Compound & Space group & Case & Functional & Remark & Result \\
\hline
orthorhombic Be1 Te2 Zn1 & Pmn2$_{1}$ & Te$_{i}$ defect & HSE06 & further charges may be stable & ε(0/−2) − E$_{v}$ 2.11 eV; E$_{c}$ − ε(0/−2) 0.46 eV \\
c-In$_{2}$O$_{3}$ & - & Zr$_{In}$-C$_{O}$ & HSE06 & the host may rearrange around C_O–Zr_In(+5); C_O–Zr_In(+5) may not be converged; C_O–Zr_In(+2) has rearranged away from the named sites & ε(+5/+2) − E$_{v}$ 1.96 eV; E$_{c}$ − ε(+5/+2) 0.64 eV \\